hexagonal Al3CuMg3Si2 (space group P-62m, #189); PBEsol, Reuss's bound at 300 K; PBEsol-calculated K_Reuss at 300 K: 75 GPa
tetragonal Au2KSi2 (space group I4/mmm, #139); PBEsol, Reuss's bound at 300 K; PBEsol-calculated K_Reuss at 300 K: 70.2 GPa
tetragonal MgPd6BBi (space group P4/nmm, #129); PBEsol, Reuss's bound at 300 K; PBEsol-calculated K_Reuss at 300 K: 144.7 GPa
Ba2Bi3 (space group Immm); PBEsol, Reuss's bound at 300 K; PBEsol-calculated K_Reuss at 300 K: 33.8 GPa